With r2SCAN, we obtain for PbBi2F8 (C2/m, #12) an electron effective mass mn* (density of states) of 3.4 m0, a Nc at 300 K of 1.6e+20 cm^-3, a gap to the next-higher conduction band of 0.01 eV, a hole effective mass of 2.2 m0, a valence-band density-of-states effective mass of 3.3 m0 and a valence band effective density of states Nv at 300 K of 1.5e+20 cm^-3.
With PBEsol+DMFT at 600 K with a fixed double counting, we obtain for VCr3MnSn (P3m1, #156) (double counting: fixed, bands: pbesol, kelvin: 600) a relative DMFT spectral weight of the magnetic ions at the poorer gap edge (taken as 0 for no gap or a gap set by a wide band) of 0.00 %.
With r²SCAN+rVV10 with HSE06 band edges, we obtain for TiN (100) (Fm-3m)/SrSnO3 (010) (Pnma) (remark: this method failed a lab check: a barrier's change between two metals on one substrate) a Schottky barrier to the conduction band of -0.572 eV and a Schottky barrier to the valence band of 4.15 eV.
With r²SCAN+rVV10, we obtain for Ba4Au2Br (R-3m) a V/N of 42 Å3/atom.
With r²SCAN+U, we obtain for YCo3O6 (C2/m) (at 300 K) a frequency ω at which the normalized cumulative κL reaches 50% of 164 cm^-1 and a frequency ω at which the normalized cumulative κL reaches 90% of 334 cm^-1.
With PBEsol+DMFT, we obtain for CsRu2As2 (I4/mmm, #139) a max. long-lived d moment (PM state) of 0.137 μB, a largest instantaneous d-shell moment m_inst of 1.503 μB and a QP mass enhancement of 1.190.
Calculations on a Sn-for-Sb substitution in cubic K3Sb (Fm-3m, #225) (growth conditions most conducive to defect formation) with r²SCAN+rVV10 with HSE06 band edges yield a formation energy E_f of the defect with charge +1 for a Fermi level at the top of the valence band of -0.07 eV, a formation energy E_f of the defect with charge 0 for a Fermi level at the top of the valence band of 0.48 eV and a formation energy E_f of the defect with charge -1 for a Fermi level at the top of the valence band of 1.66 eV.
Calculations on interstitial O in Nb9O21(PO4) (I-4) with r²SCAN with HSE06 band edges (remark: By its imaginary polar vibration the perfect crystal would distort at 0 K, and these numbers are for the undistorted form) yield a (+2/+1) charge transition level above the VBM of 0.40 eV, a (+2/+1) charge transition level below the CBM of 3.29 eV, a (+1/0) charge transition level above the VBM of 1.53 eV, a donor ionization energy (+1/0) of 2.15 eV, a (0/-2) charge transition level above the VBM of 2.36 eV and a (0/-2) charge transition level below the CBM of 1.32 eV.
With PBEsol, we obtain for CdHg3Zn3Te7 (R3m, #160) (-1.2% (0001) biaxial strain) a V/N of 31 Å3/atom.
With r²SCAN with HSE06 band edges, we obtain for a native O interstitial in cristobalite-type BAsO4 a (+3/+2) charge transition level below the CBM of 6.38 eV, a (+2/+1) charge transition level above the VBM of 0.92 eV, a (+2/+1) charge transition level below the CBM of 5.94 eV, a (+1/0) charge transition level above the VBM of 2.11 eV and a donor ionization energy (+1/0) of 4.75 eV.
Calculations on Ti2VO4 (C2/m, #12) (temperature: 300) with Boltzmann equation in r²SCAN+U (remark: without scattering by spins) yield a directionally averaged κL at 300 K (BTE, r2SCAN+U) of 18.97 W/m·K, a lattice thermal conductivity κl along the lowest-conductivity direction, calculated with r²SCAN+U at 300 K of 13.91 W/m·K and a κ_lat anisotropy (most conductive over least conductive direction) at T = 300 K calculated with r2SCAN+U of 1.59.
With r2SCAN, we obtain for LaCu2In2 (C2/m) a CIE L* of 80, a CIELAB a* of -2, a b* of 7 and a chroma (C*ab) of 7.
With r2SCAN, we obtain for SmAlGe (I4_1md, #109) a nearest-neighbour bond length d(Al–Ge) of 2.42 Å and a nearest-neighbour bond length d(Sm–Ge) of 3.21 Å.
With r2SCAN, we obtain for the 99Ru Mössbauer spectrum of Zr5Ru4Pt (P4/mmm) an average Mössbauer isomer shift (IS) referenced to ruthenium metal of -0.04 mm/s.
With r²SCAN+rVV10, we obtain for Fm-3m NaI(100) on Fm-3m SrSe(100) an ideal work of separation of 0.617 J/m^2, a minimum atom–atom distance between film and substrate of 3.00 Å and an interface dipole of 0.349 eV.
Calculations on CsAg2AuBr8 (P-1, #2) with r²SCAN+rVV10 yield an energy above hull (E_hull) of 55 meV/atom, a cohesive energy per atom of 2.45 eV per atom, a density of 5.22 g/cm3 and a spin-orbit-corrected formation energy per atom of -0.550 eV per atom.
Calculations on SnCSi (Imm2) (+2.4% biaxial strain in the (001) plane, other dimensions held) with r2SCAN yield a lowest zone-center optical phonon frequency (negative if imaginary) of 93.76 cm^-1.
Calculations on ordered CaZn0.5Cd1.5GaAl (C2, #5) (shear strain of +2.25% between the [001] and [010] directions) with PBEsol yield a theoretical band gap of 0.0 eV.
With r2SCAN, we obtain for Na2PtH4 (I4/mmm) an rms thermal displacement of Na atoms parallel to c at 298 K of 0.136 Å, a u_rms,⊥c(Na, 298 K) of 0.148 Å, an rms thermal displacement of Pt atoms parallel to c at 298 K of 0.112 Å, a u_rms,⊥c(Pt, 298 K) of 0.115 Å, an rms thermal displacement of H atoms parallel to c at 298 K of 0.225 Å and a u_rms,⊥c(H, 298 K) of 0.172 Å.
Calculations on Sr3UN4 (P2/c, #13) with r2SCAN yield a U 6d electron count per atom (filled states) of 2.1, an occupied U 6d band centre relative to the VBM of -2.30 eV, a U 5f electron count per atom (filled states) of 2.6, an occupied U 5f band centre relative to the VBM of -1.11 eV, a N 2p electron count per atom (filled states) of 4.3 and an occupied N 2p band centre relative to the VBM of -1.39 eV.
With r²SCAN+U and HSE06, we obtain for RbV(HPO3)2 (Cmc21) a high-frequency relative permittivity of 2.72, a phonon contribution to the static permittivity of 3.60, a refractive index n of 1.65, an optical birefringence of 0.136, an electronic zero-frequency reflectivity R(0) of 0.060 and an electronic dipole polarizability of 13.8 Å³ per formula unit.
Calculations on BaVF5 (C2/c) with r²SCAN+U yield an absolute value of the nuclear quadrupole coupling constant of vanadium of 7.06 MHz and a highest-frequency V NQR line of 1.36 MHz.
Calculations on Ge2P2S6 (P2_1/c, #14) with r2SCAN yield an elastic constant C44 of 21.1 GPa, an elastic constant C55 of 19.0 GPa, an elastic constant C66 of 14.7 GPa, an elastic constant C15 of -4.7 GPa, an elastic constant C25 of 1.1 GPa and an elastic constant C35 of 4.2 GPa.
With r²SCAN's bands fitted to HSE06's (with spin-orbit coupling), we obtain for ordered SrSe0.5S0.5 (R-3m, #166) an input bandgap (HSE06+SOC) of 3.08 eV.